First-principles data

We ran DFT (PBEsol) on LaTiN2 [P4/nmm, #129] and found that its unit cell volume is 111.9 Å³ and its number of formula units Z is 2.
When stannite Cu2CdSiTe4 [I-42m] is calculated with optB88-vdW, the unit cell volume is 471.0 Å³ and the number of atoms in the cell is 16.
When disilver oxide [Pnma, #62] is calculated with MACE-MPA-0 (machine-learned potential), the unit cell volume is 177.0 Å³, the number of atoms in the cell is 12 and the volume per atom is 14.75 Å³.
We ran DFT (r2SCAN) on ScPtIn2 [Cmcm, #63] and found that its unit cell volume is 330.2 Å³ and its number of formula units Z is 4.